DFT results

1. GdTe (space group Fm-3m): r2SCAN+rVV10 abs(m_spin) on Gd (SOC) 7.12 μB
2. Na3As (space group P63/mmc), Li on Na's site, site 2b at 0 0 0.25, in the growth that favours it most: r2SCAN with HSE06 band edges formation energy (charge 0, Fermi level at VBM) 0.13 eV
3. Ir4Si5 (space group P21/m), electrons: r2SCAN + SOC (remark: The undoped crystal's own electrons and holes change the coefficient by 10 μV/K or more up to 10²¹ per cm³ at 300 K, up to 10²¹ at 600 K and up to 10²¹ at 900 K, and the second set's often at heavier doping and lower temperature too. Those values hang on the overlap, and on giving electrons and holes the same relaxation time. HSE06 gives these bands no gap) maximum S²σ/τ at 300 K 0.044 ×10¹⁰ W/(m K² s), maximum S²σ/τ at 600 K 0.19 ×10¹⁰ W/(m K² s), maximum S²σ/τ at 900 K 0.38 ×10¹⁰ W/(m K² s)
4. Y2ZnGeO6 (space group R-3): PBEsol minimum optical phonon frequency ω_min at the Γ point (imaginary modes negative) 97.41 cm^-1, one-third of the trace of the high-frequency dielectric tensor 4.663, directionally averaged long-wavelength refractive index 2.159, linear birefringence (e-ray index minus o-ray index) -0.076
5. Cs2MoO2S2 (space group C2/c), -3.6% biaxial strain in the (001) plane: vdW-DF calculated minimum direct energy gap 2.251 eV
6. gamma-BiB3O6 (space group P2_1/c), beryllium substitutional on boron, site 4e at 0.32 0.66 0.79: r2SCAN with HSE06 band edges (remark: further charges may be stable) zero-phonon line (ZPL) for electron capture at q = 0 3.84 eV, relaxation energy for electron capture in charge state 0 1.38 eV, avg. phonon energy (e⁻ capture at q = 0) 89 meV, classical activation energy for non-radiative electron capture by a centre of charge 0 1.10 eV, vertical emission energy for radiative electron capture by the 0 state 2.46 eV, luminescence band width at 300 K for capture of an electron by the defect with charge 0 0.85 eV
7. CuPd2F6 (space group C2/c): r2SCAN+rVV10 electron effective mass m_n* (density of states) 14 m0, N_C (300 K) 1.4e+21 cm^-3, ΔE to next CB (same spin) 0.46 eV, hole effective mass 5.1 m0, density-of-states mass m_d* for holes 5.4 m0, N_v at 300 K 3.1e+20 cm^-3
8. LaIrSi3 (space group I4mm): r2SCAN g(E_F) 0.31 per eV per atom
9. MgBeO2 (space group Pna21), N on O's site, site 4a at 0.11 0.15 0.43: HSE06 (1-/0) level relative to the valence band maximum 2.76 eV, (1-/0) level's depth below the conduction band minimum 3.79 eV
10. Lu2MgS4 (space group Fd-3m): r2SCAN electron polaron coupling constant α 1.39, binding energy of the electron polaron 57 meV, electron-polaron mass m_pol 0.57 m0, Frohlich coupling strength for holes 2.06, hole polaron binding energy 85 meV, m* (hole polaron) 1.7 m0
11. ZrNI/MoSSe bilayer: HSE06 with r2SCAN's spin-orbit shift calculated energy gap of MoSSe 1.94 eV, calculated energy gap of ZrNI 1.17 eV
12. Ga2Al2Sb2O9 (space group Pbam): r2SCAN+U average volume per atom 12.4 Å^3/atom
13. BiNiF5 (space group C2/c): HSE06 calculated E_g (direct) 5.50 eV, calculated band gap with SOC 4.92 eV
14. VPd4Au (space group Pmmm): r2SCAN elastic stiffness C11 272 GPa, elastic stiffness C12 145 GPa, elastic stiffness C13 108 GPa, elastic stiffness C22 238 GPa, elastic stiffness C23 158 GPa, elastic stiffness C33 273 GPa
15. Ra2CmRuO6 (space group Fm-3m): r2SCAN average volume per atom 15.5 Å^3/atom
16. C3H9NOSi (space group P2_1/c): r2SCAN+rVV10 first-neighbor distance r(H–C) 1.09 angstrom, first-neighbor distance r(N–C) 1.28 angstrom, first-neighbor distance r(N–O) 1.43 angstrom, first-neighbor distance r(H–Si) 1.48 angstrom
17. Fe2Al (space group Immm): r2SCAN + SOC magnetocrystalline anisotropy energy per unit volume 0.46 MJ/m³, MAE 0.054 meV per magnetic atom, anisotropy field B_a 0.75 T, hardness parameter κ 0.49, BH_max limit 476 kJ/m³, spin contribution to the magnetization 1.55 T
18. AsTeBr (space group P6_3mc): PBEsol+D3(BJ) calculated E_g 0.77 eV
19. BaGe2F6 (space group C2/c): r2SCAN r²SCAN energy gap without spin-orbit interaction 5.00 eV
20. Cr2Am(P2O7)2 (space group P-1): r2SCAN+U shifted to the HSE06 gap refractive index for 589 nm light polarised at an angle of 38° to the a-axis 1.78, refractive index for 589 nm light polarised at an angle of 45° to the b-axis 1.81, refractive index for 589 nm light polarised at an angle of 48° to the b-axis 2.23
21. GdFe3O6 (space group Pnma): r2SCAN largest local moment 6.86 μB, saturation magnetic polarisation J_s 0.00 T, energy of the lowest non-ferromagnetic order relative to the ferromagnetic state -140 meV per magnetic atom
22. Ag3Zn4Ga2 (space group P3m1): r2SCAN hyperbolic spectral bandwidth Δ(ħω) 0.00 eV, average interband ε₂ between 800 and 2500 nm 70
23. Mg3TeO6 (space group R3), lithium substitutional on magnesium, site 3a at 0 0 0.49: HSE06 (remark: further charges may be stable) (1-/0) level relative to the valence band maximum 1.12 eV, (1-/0) level's depth below the conduction band minimum 3.91 eV
24. SnGe4C (space group Cm), (010) surface, 7.6 Å film: r2SCAN surface ionization potential (IP) 4.62 eV
25. CsRh5S8 (space group C2/m), neutral rhodium vacancy, site 4i at 0.16 0 0.47, Rh-rich: r2SCAN E_form 2.55 eV
26. W2Si (space group I4/mcm): r2SCAN-L average volume per atom 14.5 Å^3/atom
27. MgI2 on GaS: r2SCAN+rVV10 with HSE06 band edges conduction-band edge of MgI2 above that of GaS 1.02 eV
28. V2Pt3 (space group Cmcm), on the lattice of V2Ni3: PET-OMat-S (machine-learned potential) Voigt–Reuss–Hill shear modulus 230.0 GPa, isotropic Young's modulus in the Voigt–Reuss–Hill (VRH) scheme 618.0 GPa, Poisson's ratio (Hill) 0.343, speed of sound (longitudinal, polycrystalline) 7.031 km s⁻¹, polycrystalline shear wave velocity 3.433 km s⁻¹, Θ_D (elastic) 505.9 K
29. C8H18N2O4 (space group C2/m): r2SCAN+D3(BJ) formation energy per atom -0.46 eV atom⁻¹
30. Ta4MoC4 (space group I4/m): r2SCAN density 13.46 g cm⁻³, ΔE vs. competing phases -10 meV per atom, cohesive energy of the solid 8.17 eV atom⁻¹, Fermi-level density of states 0.24 per eV per atom
31. C14H18Br2HgN2 (space group P-1): r2SCAN+rVV10 electron band mass 2.40 m0
32. InAl3P4 (space group P-43m), phosphorus vacancy: r2SCAN with HSE06 band edges unpaired-electron count n_unp at a net charge of +3 0.00, unpaired-electron count n_unp at a net charge of +1 0.00, unpaired-electron count n_unp at a net charge of 0 1, unpaired-electron count n_unp at a net charge of -1 0.00, unpaired-electron count n_unp at a net charge of -2 1